r²SCAN gives Y<sub>4</sub>BS<sub>3</sub> in Cmmm a G of 63.6 GPa, an E-modulus of 155 GPa, a ν of 0.22, a density of 4.58 g/cm3, an inverse volume compressibility of 90.6 GPa and a universal anisotropy factor A<sub>U</sub> of 0.34.

r²SCAN predicts that Mg<sub>3</sub>Rh<sub>5</sub>B<sub>2</sub> in P4/mbm has a plasma frequency of 4.86 eV, a Fermi velocity v<sub>F</sub> (rms) of 6.31 ×10⁵ m/s, a product of resistivity and mean free path of 13.5 ×10⁻¹⁶ Ω m², a plasma frequency along the direction where it is lowest of 3.50 eV, a highest plasma frequency ω<sub>p</sub> in any direction of 6.81 eV and a product of resistivity and electron mean free path along the most favourable axis of 7.12 ×10⁻¹⁶ Ω m².